1. Sb2P4O13 (C2/c): r²SCAN+rVV10 D_calc 3.71 g/cc
2. AlSc₃ (#194): DFT-PBEsol D_calc 3.20 g/cc, E_hull (compound itself excluded from the hull) -11 meV per atom, DOS at the Fermi level 1.49 per eV per atom
3. Cu3Ni (Pm-3m): DFT-r2SCAN D_calc 9.274 g/cc, average nearest-neighbor distance 2.508 Å, lattice parameter along the a axis 3.547 Å, ⟨d⟩ from the Ni site to its 12 NNs 2.508 Å
4. Fe₁₂SrO₁₉ (#194): r²SCAN+U D_calc 5.07 g/cc, E_hull (compound itself excluded from the hull) 1 meV per atom [experimental value: density 5.1 g/cm³]
5. Co₃NiS₄ (#164): r²SCAN+rVV10 D_calc 5.41 g/cc, E_hull (compound itself excluded from the hull) 11 meV per atom, cohesive energy of the solid 4.52 eV/atom, DOS at the Fermi level 0.23 per eV per atom
6. W₂Si (#140): DFT-r2SCAN D_calc 15.20 g/cc, average nearest-neighbor distance 2.514 Å, lattice parameter along the a axis 5.945 Å, c 4.893 Å, ⟨d⟩ from the W site to its 15 NNs 2.911 Å
7. MAX-phase GaTi₂C: DFT-r2SCAN D_calc 5.41 g/cc, cohesive energy of the solid 5.81 eV/atom, DOS at the Fermi level 0.313 per eV per atom
8. Bi₂AlIn (#115): r²SCAN+rVV10 D_calc 6.69 g/cc, E_hull (compound itself excluded from the hull) 20 meV per atom, cohesive energy of the solid 2.87 eV/atom, DOS at the Fermi level 0.00 per eV per atom
9. Na7TaMo4Tc3O24 (P1): r²SCAN+U D_calc 5.20 g/cc
10. ZrCr₂ZnSe₆ (#10): r²SCAN+rVV10 D_calc 5.50 g/cc, E_hull (compound itself excluded from the hull) 13 meV per atom, cohesive energy of the solid 4.20 eV/atom
11. AlPtTh (#189): DFT-r2SCAN D_calc 11.78 g/cc, E_hull (compound itself excluded from the hull) -49 meV per atom, cohesive energy of the solid 6.22 eV/atom, DOS at the Fermi level 0.33 per eV per atom
12. Pr₅Ge₃O₁₃ (#176): DFT-HSE06 D_calc 6.14 g/cc, E_hull (compound itself excluded from the hull) 112 meV per atom
13. amorphous HfO₂–Al₂O₃–ZrO₂–TeO₂ (31.3 mol% HfO₂, 11.7 mol% Al₂O₃, 23.5 mol% ZrO₂, 33.5 mol% TeO₂): r²SCAN+rVV10 (remark: a learned potential made the glass) material density 6.158 g/cc, elastic modulus (E) 99.728 GPa, average cation coordination number 5.271, average distance between bonded atoms 2.022 Å, energy of formation ΔEf -2.789 eV/atom
14. ZrCuKTe₃ (#63): DFT-r2SCAN D_calc 5.35 g/cc, E_hull (compound itself excluded from the hull) -33 meV per atom, cohesive energy of the solid 3.83 eV/atom, DOS at the Fermi level 0.04 per eV per atom
15. tetragonal Mn₂MgO₄: r²SCAN+U D_calc 4.30 g/cc, E_hull (compound itself excluded from the hull) -5 meV per atom
16. NaAgF6 (R-3): DFT-r2SCAN D_calc 3.666 g/cc, average nearest-neighbor distance 1.943 Å
17. Mo9Ge (P21/c): DFT-r2SCAN D_calc 10.04 g/cc, E_hull (compound itself excluded from the hull) 55 meV per atom, cohesive energy of the solid 5.46 eV/atom, DOS at the Fermi level 0.46 per eV per atom
18. Cu₃KS₂ (#12): r²SCAN+rVV10 D_calc 4.68 g/cc, E_hull (compound itself excluded from the hull) 12 meV per atom, cohesive energy of the solid 3.82 eV/atom [experimental value: density 4.46 g/cm³ (CsAg3S2 type, X-ray density, X-ray diffraction)]
19. NaCs₂SbSe₄ (#121): DFT-r2SCAN D_calc 4.199 g/cc, average nearest-neighbor distance 2.843 Å, lattice parameter along the a axis 8.729 Å, c 7.541 Å, ⟨d⟩ from the Sb site to its 4 NNs 2.503 Å
20. Li5Ga11Sb6SiSe12 (P1): r²SCAN+rVV10 D_calc 4.68 g/cc, E_hull (compound itself excluded from the hull) 33 meV per atom, cohesive energy of the solid 3.41 eV/atom
21. ZrGe7O16 (C2): DFT-PBEsol D_calc 3.63 g/cc, E_hull (compound itself excluded from the hull) 134 meV per atom
22. NbInF₆ (#225): DFT-r2SCAN D_calc 2.61 g/cc
23. Bi₁₅Po₂O₁₆Cl₁₅ (#99): r²SCAN+rVV10 D_calc 7.85 g/cc, E_hull (compound itself excluded from the hull) 37 meV per atom, cohesive energy of the solid 3.67 eV/atom
24. CsSiC₃ (#164): DFT-r2SCAN D_calc 3.44 g/cc, E_hull (compound itself excluded from the hull) 120 meV per atom, cohesive energy of the solid 5.67 eV/atom, DOS at the Fermi level 0.27 per eV per atom
25. Sr₂TeO₅ (#14): DFT-r2SCAN D_calc 5.31 g/cc, E_hull (compound itself excluded from the hull) -8 meV per atom, cohesive energy of the solid 4.85 eV/atom
26. BiFeB₂O₆ (#148): r²SCAN+U D_calc 5.85 g/cc, E_hull (compound itself excluded from the hull) 11 meV per atom
27. YbZrSb (P4/nmm): DFT-r2SCAN D_calc 8.23 g/cc, E_hull (compound itself excluded from the hull) 1 meV per atom, cohesive energy of the solid 4.35 eV/atom, DOS at the Fermi level 0.89 per eV per atom
28. Co₃AsP (#38): r²SCAN+rVV10 D_calc 7.53 g/cc, E_hull (compound itself excluded from the hull) 54 meV per atom, cohesive energy of the solid 4.63 eV/atom, DOS at the Fermi level 0.34 per eV per atom
29. amorphous Ta₂O₅–SiO₂–TiO₂–HfO₂ (40.8 mol% Ta₂O₅, 26.8 mol% SiO₂, 22.5 mol% TiO₂, 9.9 mol% HfO₂): r²SCAN+rVV10 (remark: a learned potential made the glass) material density 6.15 g/cc
30. NbHf₂Ge₂ (#127): r²SCAN+rVV10 D_calc 11.08 g/cc, E_hull (compound itself excluded from the hull) -6 meV per atom, cohesive energy of the solid 6.43 eV/atom, DOS at the Fermi level 0.36 per eV per atom
31. amorphous SnO₂–ZnO–Ga₂O₃ (46.2 mol% SnO₂, 44 mol% ZnO, 9.9 mol% Ga₂O₃): r²SCAN+rVV10 (remark: a learned potential made the glass) material density 6.079 g/cc, elastic modulus (E) 113.590 GPa, average cation coordination number 5.021, average distance between bonded atoms 2.012 Å, energy of formation ΔEf -1.745 eV/atom
32. amorphous ZrO₂-HfO₂ (molar ratio 65:35): r²SCAN+rVV10 (remark: a learned potential made the glass) material density 6.902 g/cc, elastic modulus (E) 139.777 GPa, average cation coordination number 6.512, average distance between bonded atoms 2.121 Å, energy of formation ΔEf -3.680 eV/atom